Computed values

- monoclinic F6 Sn1 Zr1 (P2/c, monoclinic), p-type conduction: HSE06 + SOC Seebeck coefficient at 300 K (doping 1e+18 per cm³) 553 μV/K, Seebeck coefficient at 300 K (doping 1e+19 per cm³) 357 μV/K, Seebeck coefficient at 300 K (doping 1e+20 per cm³) 177 μV/K, Seebeck coefficient at 300 K (doping 1e+21 per cm³) 79 μV/K
- ScCuOS (P4/nmm): r²SCAN hole mass (harmonic mean over directions) 0.848 m_e, shear modulus (Hill average) 28.98 GPa, Young's modulus (Hill average) 79.89 GPa, elastic constant C11 220.4 GPa, elastic constant C12 71.66 GPa
- rhombohedral Bi2GeTe4(0001)/cubic InP(111)B interface: r2SCAN+rVV10 work of separation 0.428 J/m², shortest distance across 3.16 Å
- Sr4Ru4O11 (P1): r²SCAN net moment 0.4 μB/atom
- tetragonal Al3 Ca1 Mg1 (I-4m2, tetragonal): r²SCAN colour CIELAB (L*) 82, colour CIELAB (a*) 4, colour CIELAB (b*) -4, colour CIELAB (C*) 6
- monoclinic Ag5 Au7 (C2/m, monoclinic), (010) surface, 8.6 Å thick film: BEEF-vdW (remark: doubtful: it includes the strain energy of another functional's geometry) surface energy 0.9 J/m2
- orthorhombic Pd4 Si1 (Cmmm, orthorhombic): r²SCAN interband ε2 (3 eV) 12, interband ε2 (5 eV) 5.7
- triclinic C22H14N2 (P-1, triclinic): r2SCAN+rVV10 elastic constant (C45) 3.9 GPa, elastic constant (C46) 0.1 GPa, elastic constant (C56) 3.8 GPa